{"compound": "B-O5Ta2", "system": "Sc substitutional on Ta", "method": "r2SCAN with HSE06 band edges", "remark": "further charges may be stable", "emission width at 300 K (electron capture at charge -1) [eV]": 0.74}
{"compound": "CuErS2", "space_group": "Pnma", "system": "F substitutional on S, 4c site (0.3, 0.25, 0.26)", "method": "r2SCAN with HSE06 band edges", "emission width at 300 K (hole capture at charge -1) [eV]": 0.46}
{"compound": "GaInO3", "space_group": "R-3", "system": "O self-interstitial", "method": "r2SCAN with HSE06 band edges", "emission width at 300 K (electron capture at charge +1) [eV]": 0.67}
{"compound": "Ba2BiInSe5", "space_group": "Cmc2_1", "system": "N substitutional on Se, position 4a, x/a = 0, y/b = 0.04, z/c = 0.63", "method": "r2SCAN+rVV10 with HSE06 band edges", "remark": "further charges may be stable", "emission width at 300 K (electron capture at charge 0) [eV]": 0.35}
{"compound": "Bi2Pt2O7", "space_group": "Fd-3m", "system": "interstitial Pt", "method": "r2SCAN with HSE06 band edges", "emission width at 300 K (hole capture at charge -3) [eV]": 0.44}
{"compound": "B6CaHfO18Sr6", "space_group": "R-3", "system": "vacant O site, 18f (0.01, 0.26, 0.19)", "method": "r2SCAN with HSE06 band edges", "emission width at 300 K (hole capture at charge 0) [eV]": 0.88}
{"compound": "ordered Hf0.5Zr0.5O2", "space_group": "Cmmm", "system": "W substitutional on Zr", "method": "hybrid DFT (HSE06)", "emission width at 300 K (hole capture at charge +1) [eV]": 0.74}
{"compound": "CaO6TeTi", "space_group": "P312", "system": "N substitutional on O", "method": "r2SCAN with HSE06 band edges", "emission width at 300 K (hole capture at charge -1) [eV]": 0.70}